{"formula": "CdHg3ZnS5", "sg": "R3m", "xc": "Stillinger-Weber (force field)", "lowest optical phonon at the zone centre (negative if imaginary) [cm⁻¹]": 35.26}
{"formula": "Mg23La6C", "sg": "Fm-3m", "xc": "r²SCAN", "superconducting gap [meV]": 0.24, "gap spread [%]": 38, "London penetration depth [nm]": 140, "coherence length [nm]": 100, "Sommerfeld coefficient with phonon enhancement [mJ/(K² mol of formula units)]": 100, "states of both spins at Fermi level [per eV per atom]": 0.91}